Compound & Space group & Theory & Electrons per atom (filled shells, Rb 4p) & Band centre from the valence band top (filled shells, Rb 4p) [eV] & Electrons per atom (filled shells, Zn 3d) & Band centre from the valence band top (filled shells, Zn 3d) [eV] & Electrons per atom (filled shells, S 3p) & Band centre from the valence band top (filled shells, S 3p) [eV] \\
\hline
Rb6ZnS4 & #186 & r2SCAN+rVV10 & 6.0 & -10.62 & 10 & -5.28 & 5.4 & -0.67 \\